Simulation summary

formula; space group; functional; result
SrAg2Al2; I4/mmm; r²SCAN; "interband ε2 (3 eV) 5.2; interband ε2 (5 eV) 4.4"
Cu2ZnHfS4; I-42m; r²SCAN; "mean Bader charge (Cu) 0.55 e; mean Bader charge (Zn) 0.96 e; mean Bader charge (Hf) 2.12 e; mean Bader charge (S) -1.04 e"
(C2H5N4)(NO3); Cc; r2SCAN+rVV10; bulk modulus 19 GPa
Ba4Pd4In; P4_2/n; r²SCAN; "field gradient Vzz (Ba) -10.4 ×10²¹ V/m²; field gradient's asymmetry (Ba) 0.27; quadrupole coupling size (Ba) 59.6 MHz; highest NQR line (Ba) 30.2 MHz; field gradient Vzz (Pd) -9.58 ×10²¹ V/m²; field gradient's asymmetry (Pd) 0.46"
Hf4MnCo3; Pmmm; r²SCAN; volume 15.7 Å³/atom
YSc2In3Te6; C2/m; r2SCAN+rVV10; elastic constant (C46) 13.6 GPa
Rb2AcYS4; P2/m; r²SCAN; mean distance from S to its 6 nearest neighbours 3.142 Å
MgGaF5; C222_1; r²SCAN; "largest Pockels coefficient 0.56 pm/V; largest n3r 1.73 pm/V; largest n3r over the permittivity along the field 0.27 pm/V"